Calculated properties

Calculations on a (010) film of Mn2Ir (about 7 Å thick, with Co for the outermost Ir) with DFT-PBEsol (remark: doubtful) yield a mean NN distance of 2.418 angstrom, a vertical height h between the lowest and highest atoms of 5.360 angstrom and a dNN between a substituted site and the rest of the film of 2.361 angstrom. Calculations on Ca2MoSeO8 (I-4) ([110]–[001] shear strain: +5.4%) with hybrid DFT (HSE06) yield a mean NN distance of 1.819 angstrom, a shortest Mo nearest-neighbour distance of 1.760 angstrom and a longest Mo bond length in the first coordination shell of 1.768 angstrom. Calculations on Sn2TiSiO6 (R3) (on the lattice of Sn2HfSiO6) with r2SCAN+rVV10 yield a mean NN distance of 1.896 angstrom and an average distance from the Ti site to its 6 nearest neighbors of 1.973 angstrom. Calculations on Li14MnCuO9 (P3) (+3% biaxial strain in the (0001) plane, other dimensions held) with DFT (r2SCAN) yield a mean NN distance of 1.939 angstrom and a longest Li bond length in the first coordination shell of 2.554 angstrom. Calculations on TiGeO4 (I-4) (at the lattice parameters of SiGeO4) with hybrid DFT (HSE06) yield a mean NN distance of 1.741 angstrom and an average distance from the Ti site to its 4 nearest neighbors of 1.794 angstrom. With DFT (r2SCAN), we obtain for InGa5B2P8 (R3m) (at the lattice parameters of InGa5B2As8) a mean NN distance of 2.309 angstrom and an average first-shell bond length around the P site of 2.395 angstrom. With DFT (r2SCAN), we obtain for IrCuMg4 (P4/mmm) (at the lattice parameters of IrCuIn4) a mean NN distance of 2.708 angstrom and an average distance from the Mg site to its 4 nearest neighbors of 2.742 angstrom. With DFT (r2SCAN), we obtain for GaAl4N5 (Imm2) (on the lattice of InAl4N5) a mean NN distance of 1.934 angstrom and an average distance from the Ga site to its 4 nearest neighbors of 1.991 angstrom. With DFT (r2SCAN), we obtain for a (1 1 0)-oriented surface of Y8IrZn2 (C2/m) (film 9.6 angstroms in thickness) a mean NN distance of 2.836 angstrom, an extent of the slab's atomic coordinates along the surface normal of 9.182 angstrom and a closest atom–atom distance of 2.703 angstrom. Calculations on HgMg2S3 (P3m1) (on the lattice of PbMg2S3) with hybrid DFT (HSE06) yield a mean NN distance of 2.551 angstrom and an average distance from the Hg site to its 4 nearest neighbors of 2.631 angstrom. With DFT (r2SCAN), we obtain for the (010) surface of NiCu5 (Amm2) (5.0 Å film) a mean NN distance of 2.401 angstrom, an extent of the slab's atomic coordinates along the surface normal of 3.696 angstrom and a closest atom–atom distance of 2.324 angstrom. Calculations on a (1 1 1)-oriented surface of L12 Pt3Sn (Pm-3m) (film 9.3 angstroms in thickness) with DFT (r2SCAN) yield a mean NN distance of 2.794 angstrom, an extent of the slab's atomic coordinates along the surface normal of 7.287 angstrom and a closest atom–atom distance of 2.762 angstrom. Calculations on LaLuY2O6 (Pm) (ε = +1% along [100], all other strain components zero) with DFT (r2SCAN) yield a mean NN distance of 2.263 angstrom, a shortest Y nearest-neighbour distance of 2.175 angstrom and a longest Y bond length in the first coordination shell of 2.563 angstrom. Calculations on Sc2MnAgC (P4/mmm) ([001]–[110] shear strain: +2.25%) with DFT (r2SCAN) yield a mean NN distance of 2.293 angstrom, a shortest Mn nearest-neighbour distance of 1.950 angstrom and a longest Mn bond length in the first coordination shell of 1.951 angstrom. Calculations on In3GaSe3S (R3m) ([11-20]–[0001] shear strain: +3.6%) with r2SCAN+D3(BJ) yield a mean NN distance of 2.567 angstrom, a shortest Se nearest-neighbour distance of 2.510 angstrom and a longest Se bond length in the first coordination shell of 2.621 angstrom. Calculations on the (110) surface of InNiBi (F-43m) (9.0 Å film) with DFT (r2SCAN) yield a mean NN distance of 2.670 angstrom, an extent of the slab's atomic coordinates along the surface normal of 6.963 angstrom and a closest atom–atom distance of 2.564 angstrom.